First-principles data

crystal & space group & functional & mean imaginary dielectric constant ε₂ due to interband transitions at wavelengths of 800 to 2500 nm \\
\hline
Si4VW & C2/m, monoclinic & r²SCAN & 13 \\
LaSc2Zn3 & P4/mmm, tetragonal & r²SCAN & 28 \\
Ba2PtAu & P21/m & r²SCAN & 6.5 \\
Cr4VW5 & P4/mmm, tetragonal & r²SCAN & 48 \\
Ge6Ni6Sc & P6/mmm, hexagonal & r²SCAN & 36 \\
GaHf4InP2 & P-6m2, hexagonal & r²SCAN & 33 \\
InSnY2 & Amm2, orthorhombic & r²SCAN & 18 \\
Si5Sr3 & P-62m, hexagonal & r²SCAN & 11 \\
ordered Sr0.5Ca0.5Ir & Amm2, orthorhombic & r²SCAN & 12 \\
Ni2PtRh & I4/mmm, tetragonal & r²SCAN & 49 \\
Ge3Hf3Nb2 & P63/mcm, hexagonal & r²SCAN & 29 \\
V2CSe2 & P-3m1 & r²SCAN+rVV10 & 21 \\
AlLaMgZn2 & I-4m2, tetragonal & r²SCAN & 33 \\
Mg2Pt3Zr & P-3m1, trigonal & r²SCAN & 34 \\
CNTa2 & P4/mmm, tetragonal & r²SCAN & 30 \\
ordered Hf0.5Zr2.5In2 & P4/mmm, tetragonal & r²SCAN & 27 \\
Ga2SiSrZn & Imm2, orthorhombic & r²SCAN & 18 \\
Ga4Rh2Ru & I4/mmm, tetragonal & r²SCAN & 31 \\
SbZr5 & Cmmm, orthorhombic & r²SCAN & 49 \\
NiRu2Ta3 & Cmmm, orthorhombic & r²SCAN & 49 \\
AlNiPdZr & P63mc, hexagonal & r²SCAN & 22 \\
PPtRu & Pnma, orthorhombic & r²SCAN & 32 \\
Ba2Ga5Zn & Cmcm, orthorhombic & r²SCAN & 27 \\
C5Ti6 & C2/m, monoclinic & r²SCAN & 21 \\